{"formula": "ordered MgAu2Se1.5S2.5", "sg": "P1", "xc": "r2SCAN", "formation energy [eV/atom]": -0.49}
{"formula": "Ag2 Al2 Sr1", "sg": "P4/nmm", "xc": "r2SCAN", "shear modulus [GPa]": 23.5, "Young's modulus [GPa]": 62.7, "Poisson ratio": 0.33, "density [g/cm³]": 5.40, "hydrostatic bulk modulus [GPa]": 63.0, "universal anisotropy index": 1.2}
{"formula": "Cu1 S1 Se1", "sg": "Pmn21", "xc": "r2SCAN", "field gradient Vzz (S) [×10²¹ V/m²]": 17.0, "field gradient's asymmetry (S)": 0.14, "quadrupole coupling size (S) [MHz]": 28.5, "highest NQR line (S) [MHz]": 14.3}
{"formula": "ordered Ta0.5Nb0.5Si2P4", "sg": "Pm", "xc": "r2SCAN+D4", "shear modulus [GPa]": 37, "Young's modulus [GPa]": 89}
{"formula": "lead orthoarsenate", "sg": "C2/c", "xc": "r2SCANh", "theoretical band gap [eV]": 4.65}
{"formula": "TiW(111) (Fd-3m) [bcc (111)] deposited on Zr(0001) (P63/mmc)", "xc": "r2SCAN+rVV10", "work of separation [J/m²]": 4.18, "shortest distance across [Å]": 2.68, "contact potential [eV]": -0.19}
{"formula": "Sb2Te2S", "sg": "R-3m", "xc": "r2SCAN+rVV10", "remark": "may be too low, without LO-TO splitting", "highest phonon frequency [cm-1]": 235}
{"formula": "zircon-type ScVO4", "sg": "I41/amd", "case": "(110) surface, atoms: as cut, against: InP", "xc": "band alignment (HSE06, as a correction to r2SCAN+rVV10)", "barrier for electrons from InP by HSE06 [eV]": -0.45, "barrier for holes from InP by HSE06 [eV]": 3.20, "limiting barrier from InP by HSE06 [eV]": -0.45}
{"formula": "As2 O6 Sn1 Tl2", "sg": "P-3m1", "xc": "r2SCAN+rVV10 shifted to the HSE06 gap", "refractive index at long wavelengths": 2.13, "electronic permittivity": 4.54, "refractive index at 589 nm": 2.21, "birefringence at long wavelengths": 0.106, "birefringence at 589 nm": 0.149, "Abbe number": 19}
{"formula": "germanium(IV) selenide", "sg": "Fdd2", "experiment": "GeSe2 (phase not stated): refractive index = 2.65 (at 589 nm, least principal value), refractive index = 3.32 (at 589 nm, greatest principal value)", "xc": "r2SCAN and r2SCAN+rVV10", "refractive indices for light polarised (along a)": 2.524, "refractive indices for light polarised (along b)": 2.539, "refractive indices for light polarised (along c)": 2.346}
{"formula": "Y3RhIr2", "sg": "P4/mmm", "xc": "r2SCAN", "permittivity at 633 nm (ε1)": -8.4, "permittivity at 633 nm (ε2)": 10}
{"formula": "LaScZn", "sg": "P4/nmm", "xc": "r2SCAN", "quadrupole coupling size (Sc) [MHz]": 6.82, "highest NQR line (Sc) [MHz]": 1.46, "field gradient Vzz (Zn) [×10²¹ V/m²]": 3.51, "field gradient's asymmetry (Zn)": 0.00, "quadrupole coupling size (Zn) [MHz]": 10.4, "highest NQR line (Zn) [MHz]": 3.11}
{"formula": "disodium tetrahydrogen orthotellurate", "sg": "C2/c", "xc": "r2SCAN+rVV10", "layer ionisation energy [eV]": 5.86, "layer electron affinity [eV]": 2.14, "layer thickness between outermost nuclei [Å]": 4.02, "layer spacing in the crystal [Å]": 4.47, "shortest contact between layers [Å]": 1.70}
{"formula": "ordered Mg0.25Zn0.75O", "sg": "Cm", "xc": "r2SCANh", "volume [Å³/atom]": 11.7}
{"formula": "Mn4 Sc1 Si2", "sg": "Cmmm", "xc": "r2SCAN", "volume [Å³/atom]": 14.6}
{"formula": "O7 Pa2 Pb2", "sg": "Cmmm", "xc": "HSE06", "theoretical least direct gap [eV]": 3.84, "theoretical band gap with spin-orbit coupling [eV]": 3.11, "density [g/cm³]": 9.72, "energy above competing phases [meV/atom]": 26}
{"formula": "interface between a-B0.9Ti0.1O1.55 and ML MoS2", "xc": "r2SCAN with hybrid band edges", "remark": "a learned potential made the glass; this method failed its lab check", "electron barrier [eV]": 2.406, "hole barrier [eV]": 4.178}
{"formula": "MgZn5Te6", "sg": "P-31m", "xc": "HSE12s", "theoretical band gap [eV]": 0.00}
{"formula": "Ca1 Fe1 Ir1 P2", "sg": "I-4m2", "xc": "r2SCAN", "field gradient Vzz (Ca) [×10²¹ V/m²]": -1.45, "field gradient's asymmetry (Ca)": 0.00, "quadrupole coupling size (Ca) [MHz]": 1.43, "highest NQR line (Ca) [MHz]": 0.307, "field gradient Vzz (Fe) [×10²¹ V/m²]": 2.50, "field gradient's asymmetry (Fe)": 0.17}
{"formula": "Nb3 S5", "sg": "P1", "case": "hole transport", "xc": "r2SCAN + spin-orbit coupling", "remark": "The undoped crystal's own electrons and holes change the coefficient by 10 μV/K or more up to 10²⁰ per cm³ at 300 K, up to 10²⁰ at 600 K and up to 10²⁰ at 900 K, and the second set's often at heavier doping and lower temperature too. Those values hang on the overlap, and on giving electrons and holes the same relaxation time. r2SCAN can close a real gap. HSE06 gives these bands no gap", "Seebeck coefficient at 600 K (doping 1e+18 per cm³) [μV/K]": 65, "Seebeck coefficient at 600 K (doping 1e+19 per cm³) [μV/K]": 65, "Seebeck coefficient at 600 K (doping 1e+20 per cm³) [μV/K]": 71, "Seebeck coefficient at 600 K (doping 1e+21 per cm³) [μV/K]": 41}
{"formula": "SrCl2(111) (Fm-3m) on GaSe(0001) (P-6m2)", "xc": "r2SCAN+rVV10 with HSE06 band edges", "valence offset (film less substrate) [eV]": -2.50, "conduction offset (film less substrate) [eV]": 2.36}
{"formula": "aluminium nitride", "xc": "TASK", "theoretical excess of the least direct gap over the band gap in TASK [eV]": 0.00}
{"formula": "Al6 In1 N7", "sg": "R3m", "xc": "r2SCAN", "hole mass (harmonic mean over directions) [m_e]": 0.780, "shear modulus (Hill average) [GPa]": 111.7, "Young's modulus (Hill average) [GPa]": 281.7, "elastic constant C11 [GPa]": 378.3, "elastic constant C12 [GPa]": 114.9}
{"formula": "Ag1 Ba1 Cr1 Te3", "sg": "P21/m", "xc": "r2SCAN+rVV10", "shear modulus [GPa]": 19.9, "Young's modulus [GPa]": 51.5, "Poisson ratio": 0.29, "density [g/cm³]": 6.54, "hydrostatic bulk modulus [GPa]": 40.5, "universal anisotropy index": 1.9}